Computed values

Crystal; Symmetry; Theory; Least direct gap by QSGW [eV]
InNbO4; P2/c; QSGW; 6.37